First-principles data

monoclinic In₃PAsSb (Cm, #8); PBE; unit-cell volume 735.1 Å³; number of formula units Z 4